Task: estimate the DFT-r2SCAN result for Y2RhAu (P4/mmm, #123).
Answer: resistivity times mean free path along worst axis 11.0 ×10⁻¹⁶ Ω m²

Task: estimate the DFT-r2SCAN result for La5CoGe2 (Pbam, #55).
Answer: resistivity times mean free path along worst axis 46.8 ×10⁻¹⁶ Ω m² and spin polarisation of current -9 %

Task: estimate the DFT-r2SCAN result for Er2Ni2Pb (Cmmm, #65).
Answer: resistivity times mean free path along worst axis 29.8 ×10⁻¹⁶ Ω m²

Q: What does DFT-r2SCAN give for Mg2Ga9Sn (P4/mmm, #123)?
A: The resistivity times mean free path along worst axis is 9.83 ×10⁻¹⁶ Ω m².

Q: What does DFT-r2SCAN give for Y2InN (Cmcm, #63)?
A: The resistivity times mean free path along worst axis is 45.3 ×10⁻¹⁶ Ω m² and the spin polarisation of current is 15 %.

Q: What does DFT-r2SCAN give for RhCu5Zn2 (Pbam, #55)?
A: The resistivity times mean free path along worst axis is 19.4 ×10⁻¹⁶ Ω m².

Q: What does DFT-r2SCAN give for Ga7Al5 (C2/m, #12)?
A: The resistivity times mean free path along worst axis is 7.05 ×10⁻¹⁶ Ω m².

Task: estimate the DFT-r2SCAN result for AgPtAsO6 (P-31c, #163).
Answer: resistivity times mean free path along worst axis 135 ×10⁻¹⁶ Ω m²

Q: What does DFT-r2SCAN give for Y6AuSe3S2 (C2/m, #12)?
A: The resistivity times mean free path along worst axis is 39.4 ×10⁻¹⁶ Ω m².

Q: What does DFT-r2SCAN give for SrCaCu2Zn2 (P-3m1)?
A: The resistivity times mean free path along worst axis is 26.1 ×10⁻¹⁶ Ω m².

Task: estimate the DFT-r2SCAN result for ScGa2Al3 (C2/c).
Answer: resistivity times mean free path along worst axis 14.5 ×10⁻¹⁶ Ω m²

Q: What does DFT-r2SCAN give for Zr3Ni3Ga8 (C2/m, #12)?
A: The resistivity times mean free path along worst axis is 28.1 ×10⁻¹⁶ Ω m².